θ-Al2O3 (C2/m), Mo substituting for Al (6-fold site), 1 in 12 | PBEsol+DMFT | largest local d moment surviving at long times in the paramagnet 2.814 μB | highest instantaneous on-site magnetic moment of the d electrons 2.966 μB
NaCl-type ytterbium monoselenide | r2SCAN+rVV10 | unscreened Drude plasma frequency ħω_p 1.23 eV | energy of the lowest plasmon mode 12.43 eV | solar-weighted absorptance of an optically thick sample 73 % | T_vis of a 10 nm film 73 % | average interband ε₂ between 800 and 2500 nm 12
rhombohedral Ni3Se2(11-20)/rhombohedral ScAlCO(01-12) interface, lattice match 2 | r2SCAN+rVV10 | d_min (film–substrate) 1.89 angstrom | interface dipole potential 1.38 eV
Br2 Cl1 U1 (#63) | r2SCAN+rVV10 | Br-site Vzz -6.68 ×10²¹ V/m² | ηQ(Br) 0.82 | absolute value of the nuclear quadrupole coupling constant of bromine 49.8 MHz | position of the highest-frequency peak in the bromine NQR spectrum 27.5 MHz | Cl-site Vzz -5.32 ×10²¹ V/m² | ηQ(Cl) 0.02
SrFe2F6 (C2/m) | r2SCAN+U | Sr-site Vzz 6.70 ×10²¹ V/m² | ηQ(Sr) 0.59 | absolute value of the nuclear quadrupole coupling constant of strontium 49.4 MHz | position of the highest-frequency peak in the strontium NQR spectrum 8.00 MHz | Fe-site Vzz 16.3 ×10²¹ V/m² | ηQ(Fe) 0.01
C20H22N2O (#1) | r2SCAN+rVV10 shifted to the HSE06 gap | direct optical absorption onset E_onset at 1 μm⁻¹ 4.32 eV | calculated energy difference ΔE (absorption onset minus band gap) 0.01 eV | direct optical absorption onset E_onset at 10 μm⁻¹ 4.51 eV | direct absorption coefficient at 589 nm 0.00 per μm | ideal solar cell efficiency η (thickness L = 0.5 μm, direct absorption) 0.0 %
Ti1 W4 (100) surface (#12) | r²SCAN | specific surface energy 3.24 J/m^2
As2 Cu1 Fe1 O6 (#146) | PET-OMat-S (machine-learned potential) | isotropic shear modulus μ (Hill approximation) 26.04 GPa | polycrystalline Young's modulus (Hill) 67.88 GPa | elastic stiffness constant C11 131.4 GPa | elastic stiffness constant C12 63.94 GPa | elastic stiffness constant C13 18.61 GPa | elastic stiffness constant C33 82.68 GPa
Br2 Li2 O1 Rb2 (#139) | MACE-MPA-0 (machine-learned potential) | average volume per atom 25.3 Å³/atom
Ga2 Mn1 Ru3 (#65) | r²SCAN | average volume per atom 13.4 Å³/atom
In1 O6 V2 (#2) | r2SCAN+U | In phonon band center 149 1/cm | V phonon band center 351 1/cm | O phonon band center 442 1/cm
CaCu2In4 (Pnma) | r²SCAN | DOS at EF 0.31 per eV per atom